Compound & Symmetry & Method & E_hull [meV per atom] & Atomization energy per atom [eV per atom] & N(E_F) [per eV per atom] & Bare electronic specific heat coefficient γ [mJ/(mol K²)] & Density [g/cm3] \\
\hline
Cr2NiRh6 & Fmmm, orthorhombic & r²SCAN & 62 & 4.99 & 0.91 & 19.35 & 10.87 \\